OsBr5 (P-1) / r²SCAN+rVV10 / energy above hull 0.0 meV/atom / cohesive energy 2.88 eV/atom / density 5.75 g/cm³ / formation energy with spin-orbit coupling -0.218 eV/atom
RbTl$_2$YI$_6$ (R3) / r²SCAN+rVV10 / energy above hull 53 meV/atom / cohesive energy 3.11 eV/atom / density 4.80 g/cm³ / formation energy with spin-orbit coupling -1.201 eV/atom
C$_{15}$H$_{13}$NO (Cc) / r²SCAN+rVV10 / energy above hull 137 meV/atom / cohesive energy 5.23 eV/atom / density 1.38 g/cm³
LiScGeSe$_3$ (P2$_1$/m) / r²SCAN+rVV10 / energy above hull 26 meV/atom / cohesive energy 4.28 eV/atom / density 4.53 g/cm³
SrH$_2$Cl$_2$ (C2/m) / r²SCAN+rVV10 / energy above hull 75 meV/atom / cohesive energy 3.53 eV/atom / density 2.28 g/cm³
C$_4$H$_4$O$_4$ (Pc) / r²SCAN+rVV10 / energy above hull 174 meV/atom / cohesive energy 5.00 eV/atom / density 1.80 g/cm³
CsTl2TiBr6 (C2/m) / r²SCAN+U+rVV10 / energy above hull 64 meV/atom / density 4.92 g/cm³ / formation energy with spin-orbit coupling -1.303 eV/atom
TlPaWO$_6$ (Imma) / r²SCAN / energy above hull 79 meV/atom / cohesive energy 6.36 eV/atom / density 7.45 g/cm³ / formation energy with spin-orbit coupling -2.624 eV/atom
Tl$_2$Ag$_2$MnO$_6$ (C2/m) / r²SCAN / energy above hull 73 meV/atom / cohesive energy 3.63 eV/atom / density 7.63 g/cm³ / formation energy with spin-orbit coupling -0.867 eV/atom
LiFeBO3 (P1) / r²SCAN+U / energy above hull 6 meV/atom / density 3.44 g/cm³
Li$_2$ZnPdF$_8$ (Cmmm) / r²SCAN / energy above hull 42 meV/atom / cohesive energy 3.64 eV/atom / density 4.20 g/cm³
LiPaCl$_6$ (C2/m) / r²SCAN+rVV10 / energy above hull 0.0 meV/atom / cohesive energy 4.21 eV/atom / density 3.56 g/cm³ / formation energy with spin-orbit coupling -2.173 eV/atom
NiPt$_2$F$_8$ (C2/m) / r²SCAN+U / energy above hull 111 meV/atom / density 7.17 g/cm³ / formation energy with spin-orbit coupling -1.589 eV/atom
C$_{20}$H$_{32}$CoN$_6$O$_{12}$ (P$\bar{1}$) / r²SCAN+rVV10 / energy above hull 281 meV/atom / cohesive energy 4.52 eV/atom / density 1.60 g/cm³
Ba$_6$P$_2$NBr$_3$ (C2/m) / r²SCAN+rVV10 / energy above hull 25 meV/atom / cohesive energy 4.18 eV/atom / density 4.62 g/cm³
BaYSe$_2$F (P4/mmm) / r²SCAN+rVV10 / energy above hull 53 meV/atom / cohesive energy 5.45 eV/atom / density 4.99 g/cm³
GaIF (P-1) / r²SCAN+rVV10 / energy above hull 71 meV/atom / cohesive energy 3.28 eV/atom / density 4.31 g/cm³ / formation energy with spin-orbit coupling -1.480 eV/atom
CeScO$_3$Cl (C2/m) / r²SCAN / energy above hull 31 meV/atom / cohesive energy 6.44 eV/atom / density 4.50 g/cm³
YCuSnTe$_3$ (Pnma) / r²SCAN+rVV10 / energy above hull 46 meV/atom / cohesive energy 4.01 eV/atom / density 6.41 g/cm³ / formation energy with spin-orbit coupling -0.757 eV/atom
C$_5$H$_{10}$N$_2$O (Cc) / r²SCAN+rVV10 / energy above hull 93 meV/atom / cohesive energy 4.42 eV/atom / density 1.23 g/cm³
SrMoON$_2$ (P2$_1$/c) / r²SCAN / energy above hull 6 meV/atom / cohesive energy 5.43 eV/atom / density 5.74 g/cm³
Sr3EuIrO6 (R-3c) / r²SCAN / energy above hull 0.0 meV/atom / cohesive energy 5.48 eV/atom / density 7.30 g/cm³ / formation energy with spin-orbit coupling -2.611 eV/atom
SrGaS3 (P-1) / r²SCAN / energy above hull 81 meV/atom / cohesive energy 4.08 eV/atom / density 3.51 g/cm³
La2MgFeO6 (C2/m) / r²SCAN+U / energy above hull 15 meV/atom / density 6.30 g/cm³
MgICl (C2/m) / r²SCAN+rVV10 / energy above hull 21 meV/atom / cohesive energy 3.23 eV/atom / density 3.65 g/cm³ / formation energy with spin-orbit coupling -1.695 eV/atom
SrEu$_2$I$_6$ (P$\bar{3}$1m) / r²SCAN+rVV10 / energy above hull 37 meV/atom / cohesive energy 3.57 eV/atom / density 4.73 g/cm³ / formation energy with spin-orbit coupling -1.827 eV/atom
CuMoTeO$_6$ (P$\bar{4}$2$_1$m) / r²SCAN+rVV10 / energy above hull 64 meV/atom / cohesive energy 4.74 eV/atom / density 5.51 g/cm³ / formation energy with spin-orbit coupling -1.429 eV/atom
Li$_2$Fe$_3$(P$_2$O$_7$)$_2$ (P2$_1$/c) / r²SCAN+U / energy above hull 0.0 meV/atom / density 3.41 g/cm³
Cs$_2$RbPbBr$_5$ (Immm) / r²SCAN+rVV10 / energy above hull 85 meV/atom / cohesive energy 3.08 eV/atom / density 3.98 g/cm³ / formation energy with spin-orbit coupling -1.618 eV/atom
Tb(OH)2Br (P21/m) / r²SCAN+rVV10 (remark: 4f levels left out) / energy above hull 0.0 meV/atom / density 6.06 g/cm³
CsAgLaCl$_5$ (C2/c) / r²SCAN+rVV10 / energy above hull 94 meV/atom / cohesive energy 3.96 eV/atom / density 3.44 g/cm³
CaNiMnO(PO4)2 (Pnma) / r²SCAN+U / energy above hull 22 meV/atom / density 3.69 g/cm³